compound  space group  theory  pressure coefficient of the highest zone-center phonon frequency [cm⁻¹ per GPa]  Grüneisen constant of the highest-wavenumber vibration at the Brillouin zone centre  pressure derivative of the highest Raman-active phonon frequency [cm⁻¹ per GPa]  lowest Grüneisen coefficient of Brillouin-zone-centre vibrations with frequencies exceeding 50 cm⁻¹  B (hydrostatic compression) [GPa]  maximum zone-center phonon frequency without the nonanalytic correction [cm^-1]
Ni5Ge3  P63/mcm  r2SCAN  5.56  2.39  3.27  -1.35  145  339